r²SCAN predicts that NiNbHfP (P2₁/m) has an elastic stiffness C44 of 137 GPa, an elastic stiffness C55 of 107 GPa, an elastic stiffness C66 of 117 GPa, an elastic stiffness C15 of 0.9 GPa, an elastic stiffness C25 of -10.3 GPa and an elastic stiffness C35 of 28.5 GPa.